DFT results

* Ca₃Zn (space group Cmcm, No. 63): linear response in PBEsol λe-ph 0.29
* cubic LuH₂: DFT (PBEsol) density of states within about 0.2 eV of the Fermi energy 0.191 states/eV per atom, mean Fermi velocity ⟨vF⟩ 7.204 10⁵ m/s, Voigt–Reuss–Hill shear modulus 65.25 GPa, E_VRH 160.3 GPa, elastic constant C11 160.2 GPa, elastic constant C12 67.24 GPa
* LiAlSiI₄Br₄ (space group P2₁3, No. 198): DFT (r2SCAN) E_f -0.96 eV/atom
* InP (space group P4/nmm, No. 129), two-dimensional structure, 2-layer slab: PBE+D3(BJ) energy of cleavage 0.87 J/m²
* Ge₂CSi₅ (space group Pm, No. 6): PET-MAD-S 1.6 (machine-learned potential) energy relative to the composition-weighted average of Ge₃Si₅ and C₃Si₅ in their Amm2 forms 184.1 meV/atom
* OsOF₄ (space group P2₁2₁2₁, No. 19): hybrid DFT (HSE06) theoretical smallest direct gap 2.51 eV
* Gd₃TlB₄ (space group P6̄m2, No. 187): DFT (r2SCAN) maximum local moment m_max 7.14 Bohr magnetons, net magnetization 2.05 T, absolute value of the spin polarization at EF 2 %, min(E_non-FM) − EFM 8 meV per magnetic atom
* NaMn₄O₈ (space group C2/m, No. 12): r2SCAN+U+rVV10 (remark: the magnetic order is undecided) maximum local moment m_max 3.32 Bohr magnetons, net magnetization 0.36 T, min(E_non-FM) − EFM -7 meV per magnetic atom